Computed values

crystal	space group	method	unit cell volume [Å³]	number of formula units Z
copper indium selenide CuInSe₂	P3m1, no. 156	PET-OMAD-S (machine-learned potential)	96.08	1
Zn₇Cd₄Mg₄GeSe₁₆	P1, no. 1	HSEsol	797.1	1